DFT results

Q: What does r2SCAN+rVV10 with HSE06 band edges give for the P3221 SiO2(01-11)/P42/mnm TiO2(100) interface?
A: The valence offset (film less substrate) is -1.15 eV and the conduction offset (film less substrate) is 3.34 eV.